Simulation summary

r2SCAN+rVV10 run on Cu2Al2Te3Se (space group C2) finished: magnetic moment per formula unit = 0.00 μB
DFT (r2SCAN) run on cubic TbCu₄Cd (space group F4̄3m) (remark: 4f moments left out) finished: net magnetic moment per formula unit = 0.00 μB